Calculated properties

[PBEsol] tetragonal Yb₂Sb₄O₈BrCl in I4/mmm: conventional cell volume = 486.0 Å³, number of atoms in the cell = 32
[HSEsol] NiPt2Cu3 in Pmmm: volume of the unit cell (6 atoms) = 75.89 Å³, volume per atom = 12.65 Å³
[PBEsol] Co2GeAs in P21/c: unit cell volume = 203.8 Å³, number of formula units Z = 4
[PBEsol] tetragonal AlCu₂Nb₃ in P4/mmm: unit-cell volume (Z = 1) = 90.65 Å³, volume per atom = 15.11 Å³
[MS2] A15 AuNb₃: volume of the unit cell (Z = 2) = 139.8 Å³, volume per atom = 17.48 Å³
[PBE] AlIn2GaTe4 in I222: cell volume (16 atoms) = 501.4 Å³, volume per atom = 31.34 Å³
[r2SCAN+rVV10] ZnGe2P2 in P-4: volume of the unit cell = 1218 Å³, number of atoms in the cell = 60, volume per atom = 20.30 Å³
[r2SCAN] tetragonal Cd₂AuPtLa in I4mm: volume of the unit cell = 227.3 Å³, number of atoms in the cell = 10, volume per atom = 22.73 Å³